Task: estimate the r2SCAN with HSE06 band edges result for a silicon antisite on the beryllium site in As1 Be1 P1 Si1 (Cc) (remark: further charges may be stable).
Answer: (+/2+) double donor level above the valence band 1.36 eV, (+/2+) double donor level below the conduction band 0.35 eV, (0/+) donor level above the valence band 1.67 eV and (0/+) donor level below the conduction band 0.04 eV

Q: What does DFT-r2SCAN give for In1 Pt6 Sb1 (P4/mmm)?
A: The plasma frequency ωp is 2.37 eV, the Fermi velocity vF (rms) is 3.20 ×10⁵ m/s, the ρ0λ product is 29.3 ×10⁻¹⁶ Ω m², the min. plasma freq. is 2.32 eV, the maximum plasma frequency is 2.40 eV and the ρλ along the most favorable axis is 29.2 ×10⁻¹⁶ Ω m².

Q: What does DFT-r2SCAN give for BaMg2AuGe (I4mm)?
A: The reflectance (λ = 450 nm) is 54 %, the reflectance (λ = 550 nm) is 57 %, the reflectance (λ = 633 nm) is 56 % and the reflectance (λ = 650 nm) is 54 %.

Q: What does DFT-r2SCAN give for In10 Ni1 S10 (Pbam)?
A: The E_hull is 55 meV per atom, the cohesive energy (E_coh) is 3.40 eV atom⁻¹ and the density ρ is 5.08 g cm⁻³.

Task: estimate the DFT-r2SCAN result for Mg1 Pt9 Ti2 (P4/mmm).
Answer: formation energy from the elements -0.87 eV atom⁻¹

Q: What does DFT-PBEsol give for Ba2 Ca1 Mo1 O6(010) (C2/m) (5.9-Å-thick slab)?
A: The mean distance to the closest neighbouring atom is 2.085 Å, the height difference between the highest and lowest nuclei in the film is 5.060 Å and the closest atom–atom distance is 1.781 Å.

Q: What does r2SCAN+rVV10 give for K2LiRhBr6 (P-3m1)?
A: The density-of-states mass of conduction electrons is 3.1 m_e, the Nc at room temperature is 1.4e+20 per cm³, the energy separation to the next conduction band is 0.47 eV, the effective hole mass is 3.5 m_e, the hole DOS effective mass is 6.7 m_e and the VB effective density of states at room temperature is 4.3e+20 per cm³.

Task: estimate the r2SCAN+U result for CrF4 (I41md).
Answer: electric field gradient (EFG) Vzz at chromium nuclei -6.68 ×10²¹ V/m², asymmetry parameter η of the Cr EFG tensor 0.60, size of the Cr NMR quadrupolar coupling CQ 24.2 MHz and maximum chromium nuclear quadrupole resonance (NQR) frequency 12.8 MHz